Computed values

Bi6ZnO8(SO4)2 [C2], (100) surface, ending in O over O by r²SCAN → bulk CBM minus lowest unoccupied surface-state energy 0.28 eV, isotropic surface stress f (tensile positive) 0.9 N/m